Computed values

Calculations on Hg5ZnSSe5 in #6 with PET-OMat-S (machine-learned potential) yield a unit cell volume of 346.0 Å³ and a number of formula units Z of 1. Calculations on Mg11GaSe8S4 in #1 with HSEsol yield a unit cell volume (Z = 2) of 1181 Å³. With TM, we obtain for ordered Sc0.75Al0.25N in #12 a volume of the conventional unit cell (16 atoms) of 171.3 Å³ and a volume per atom of 10.71 Å³. Calculations on RbCsCuBr4 in #119 with PET-OMat-S (machine-learned potential) yield a volume of the conventional unit cell (14 atoms) of 579.4 Å³. With r²SCAN, we obtain for MgCoSb in P4/nmm a unit cell volume of 109.0 Å³, a number of atoms in the cell of 6 and a volume per atom of 18.17 Å³. With r²SCAN, we obtain for HfTiMoZn in P4mm a volume of the conventional unit cell (4 atoms) of 67.84 Å³ and a volume per atom of 16.96 Å³. With r2SCAN+rVV10, we obtain for Ba3Al3As5 in #167 a conventional cell volume (hexagonal axes, Z = 18) of 5766 Å³. Calculations on Ca3Hf3Cd2C2 in #115 with r²SCAN yield a unit-cell volume of 212.0 Å³ and a number of formula units Z of 1. Calculations on BaSr2V2O6 in #12 with PBE+U yield a unit cell volume of 335.5 Å³ and a number of atoms in the cell of 22. Calculations on Cu2AlGaSe4 in #82 with GGA-PBEsol yield a conventional cell volume of 343.0 Å³, a number of atoms in the cell of 16 and a volume per atom of 21.44 Å³. With HSE, we obtain for HfAg2Zn in #225 a volume of the conventional unit cell (Z = 4) of 281.8 Å³. Calculations on Ni4GaSn2Sb in #139 with HISS yield a volume of the conventional unit cell (16 atoms) of 266.8 Å³ and a volume per atom of 16.67 Å³.